Q: What does a dielectric-dependent hybrid+SOC give for K0.5Na0.5TaO3/AgTaO3 on K0.5Na0.5TaO3(001) (remark: this method failed a lab check: barrier for electrons)?
A: The electron barrier from K$_{0.5}$Na$_{0.5}$TaO$_{3}$ into AgTaO$_{3}$ is 0.104 eV.